Computed values

orthorhombic PdLa (Cmcm) was studied in DFT (PBEsol), where its lowest zone-center optical phonon frequency (negative if imaginary) equals 67.85 1/cm, its orientation-averaged linear thermal expansion coefficient αL(300 K) equals 11.88 ppm/K, its mode-averaged Grüneisen parameter at room temperature equals 1.575, its constant-pressure heat capacity (Cp) at room temperature equals 50.98 J/(mol K) and its entropy (298.15 K) equals 96.86 J/(mol K).

Within PET-OMAD-S (machine-learned potential), zircon-type ScPO4 (I41/amd) is found to have a lowest zone-center optical phonon frequency (negative if imaginary) of 121.4 1/cm, an orientation-averaged linear thermal expansion coefficient αL(300 K) of 5.090 ppm/K, a linear thermal expansion coefficient perpendicular to the c axis at room temperature of 4.247 ppm/K, a linear thermal expansivity along c at room temperature of 6.774 ppm/K, a mode-averaged Grüneisen parameter at room temperature of 0.888 and a constant-pressure heat capacity (Cp) at room temperature of 99.00 J/(mol K). Experiment gives ScPO4 (I41/amd) a linear thermal expansion coefficient of 5.5 10⁻⁶/K (zircon, 293 to 1473 K, average over axes, high-temperature XRD), a linear thermal expansion coefficient of 8.4 10⁻⁶/K (zircon, along c, 293 to 1473 K, high-temperature XRD) and a heat capacity of 93.05 J/(mol K) (298 K).